First-principles data

AsBr2Na5Se4 (space group Amm2)
functional: r²SCAN with independent particles and HSE06's gap, at 589 nm
optical birefringence at λ = 589 nm (provided ħω is below the direct bandgap): 0.091
n at 589 nm (for ħω < direct E_g): 2.10

Ga4LiNa3O24Si8 (space group P2)
functional: r²SCAN with independent particles and HSE06's gap, at 589 nm
optical birefringence at λ = 589 nm (provided ħω is below the direct bandgap): 0.009
n at 589 nm (for ħω < direct E_g): 1.67